DFT results

crystal & method & γ_int [J/m²] \\
\hline
film of RhGe on 4H-SiC(0001) & r2SCAN meta-GGA & 1.40 \\
film of Y on BAs(001) & r2SCAN meta-GGA & -2.09 \\
film of Zr3In on diamond(111) & r2SCAN meta-GGA & 1.00 \\
YIr on 4H-SiC(000-1) & r2SCAN meta-GGA & 1.24 \\
TaNi2 on ZnO(0001) & r2SCAN meta-GGA & -0.86 \\
VPt3 on GaAs(001) & r2SCAN meta-GGA & 0.52 \\
BeCu on α-Ga2O3(0001) & r2SCAN meta-GGA & -2.99 \\
film of ZrIr3 on Ga2AsP(001) & r2SCAN meta-GGA & 0.23 \\